First-principles data

Calculations on a dilute Cu solute in Ti4VC2N3 (R-3m) with r²SCAN yield a solution enthalpy ΔH_sol of copper of 2.49 eV, a copper solution energy E_sol at saturation of 2.49 eV, a volume change per Cu solute atom of 0.3 Å3 and a ΔH_sol(saturation) − ΔH_sol(elemental reference) of 0.00 eV. With r²SCAN, we obtain for an isolated Cu solute atom in orthorhombic TaFeCo intermetallic (Imma, no. 74) a solution enthalpy ΔH_sol of copper of 0.14 eV, a copper solution energy E_sol at saturation of 0.14 eV, a volume change per Cu solute atom of 0.7 Å3 and a ΔH_sol(saturation) − ΔH_sol(elemental reference) of 0.00 eV.